DFT results

r2SCAN run on orthorhombic CoCuC2 (Amm2) (remark: another spin order may be lower) finished: net moment per formula unit = 1.72 μB
r2SCAN run on tetragonal Pt5TlSi (P4/mmm) finished: magnetic moment = 0.00 μB per formula unit
r2SCAN run on tetragonal V9Ag3O16 (P-4m2) (remark: another spin order may be lower) finished: magnetic moment per formula unit = 15.99 μB
r2SCAN run on orthorhombic DyTiSbO6 (Pna21) (remark: 4f moments left out) finished: magnetic moment = 0.00 μB/formula unit
r2SCAN run on orthorhombic Au2Ga (Pnma) finished: total magnetic moment per formula unit = 0.00 μB
r2SCAN+U+rVV10 run on tetragonal RbWCl4 (P4/mmm) finished: total magnetic moment = 0.00 μB/formula unit
PBEsol run on tetragonal Co2Ni3Pt6 (I4/mmm) finished: total spin moment = 8.0 μB/formula unit
r2SCAN+rVV10 run on orthorhombic Zr3N3TeF (Cmcm) finished: magnetic moment = 0.00 μB/formula unit